Formula  Space group  Theory  Wavelength of the reflectance dip [nm]  R_min at the reflectivity dip [%]
GdLiPt₄  F4̄3m  r²SCAN  470  52
Ag₄LaZn₈  I4/mmm  r²SCAN  390  49
MgNi₂Ti  P4/mmm  r²SCAN  670  42
BaSi6  Cmcm  r²SCAN  630  40